r2SCAN+D3(BJ)-ATM gives BaTiO3 (C2/m) a conventional cell volume of 325.7 Å³, a number of atoms in the cell of 20 and a volume per atom of 16.29 Å³. MACE-MPA-0 (machine-learned potential) predicts that ScAgTe2 (R3m) has a conventional cell volume (hexagonal axes, Z = 3) of 357.9 Å³ and a volume per atom of 29.82 Å³. r²SCAN predicts that AlB2-type VB2 (P6/mmm) has a conventional cell volume (3 atoms) of 23.28 Å³. r²SCAN predicts that Mn2IrPtSn2 (P-4m2) has a conventional cell volume (6 atoms) of 118.2 Å³.